First-principles data

| crystal | symmetry | case | theory | remark | result | experimental value |
|---|---|---|---|---|---|---|
| AgCuAl2O4 | P-6m2 | O vacancy (V_{O}), Wyckoff site 2g, x = 0, y = 0, z = 0.18 | r2SCAN with HSE06 band edges | further charges may be stable | (2+/+) thermodynamic transition level above the valence band edge 0.28 eV; (2+/+) thermodynamic transition level below the conduction band edge 2.06 eV; (+/0) thermodynamic transition level above the valence band edge 0.74 eV; (+/0) thermodynamic transition level below the conduction band edge 1.59 eV | - |
| Mg3(BO3)F3 | P63/m | O on F's site | r2SCAN with HSE06 band edges | - | (0/-) thermodynamic transition level above the valence band edge 3.43 eV; (0/-) thermodynamic transition level below the conduction band edge 4.16 eV | - |
| ordered Sr0.5Ca0.5IrN | P-4m2 | - | r2SCAN | - | ε′(633 nm) -2.9; optical dielectric constant (imaginary part, 633 nm) 4.5 | - |
| strontium iodide (SrI2) | Pnma | - | r2SCAN+rVV10 | - | effective mass of electrons 0.74 m₀ | - |
| beryllium sulfide (BeS) | R3m | - | r2SCAN shifted to the HSE06 gap | - | E_onset (direct absorption, α = 1/μm) 6.16 eV; calculated onset energy in excess of the band gap Eg 2.06 eV; E_onset (direct absorption, α = 10/μm) 6.76 eV; α at 589 nm (direct transitions only) 0.00 per μm; theoretical maximum power conversion efficiency of a 0.5 μm thick solar cell from direct absorption 0.0 % | - |
| Sn5Se7 | C2/m | - | r2SCAN with spin–orbit coupling | The undoped crystal's own electrons and holes change the coefficient by 10 μV/K or more up to 10²⁰ per cm³ at 300 K, up to 10²¹ at 600 K and up to 10²¹ at 900 K, and the second set's often at heavier doping and lower temperature too. Those values, of which some even have their sign reversed, hang on the overlap, and on giving electrons and holes the same relaxation time. r2SCAN can close a real gap. HSE06 gives these bands no gap | Seebeck coefficient along the most conductive principal axis at 300 K without doping 4 μV K⁻¹; Seebeck coefficient along the most conductive principal axis at 600 K without doping 20 μV K⁻¹; Seebeck coefficient along the most conductive principal axis at 900 K without doping 27 μV K⁻¹ | - |
| La2RhAl4Ge2 | I4/mmm | - | PBEsol | - | B0 86 GPa | - |
| BeO(10-10) (P63mc)/SnO(001) (P4/nmm) | - | - | r2SCAN+rVV10 | - | ideal work of separation 0.28 J/m2; shortest nearest-neighbor distance across the interface 3.20 Å; dipole-induced potential shift at the interface 0.16 eV | - |
| AgInS2 | R-3m | - | r2SCAN shifted to the HSE06 gap | - | ordinary index no at 589 nm (E ⊥ c) 3.13; refractive index n in the crystallographic c direction at λ = 589 nm 3.10 | AgInS2 (chalcopyrite, I-42d): refractive index = 2.5 |
| SrPd3Pt2 | P6/mmm | - | r2SCAN | - | maximum ρλ over the transport axes 15.0 ×10⁻¹⁶ Ω m² | - |
| ScAgZnIn | F-43m | - | r2SCAN | - | unscreened Drude ħω_p 5.37 eV; lowest plasmon energy 12.18 eV; LSPR quality factor −ε′/ε″ (λ = 633 nm) 0.38; solar energy absorption of an opaque layer 43 %; luminous transmittance of a 10 nm thick film 24 %; mean imaginary part of the interband dielectric function from 800 to 2500 nm 13 | - |
| Au2InBi | R-3m | - | r2SCAN | - | density of states at the Fermi energy including spin-orbit interaction 0.44 per eV per atom | - |